{"formula": "TiAg5S4", "sg": "Cm", "xc": "r2SCAN+rVV10", "volume of the conventional unit cell (Z = 12) [Å³]": 2426}
{"formula": "Sc35GeN32", "sg": "P4mm", "xc": "DFT-r2SCAN", "volume of the conventional unit cell (68 atoms) [Å³]": 816.0, "volume per atom [Å³]": 12.00}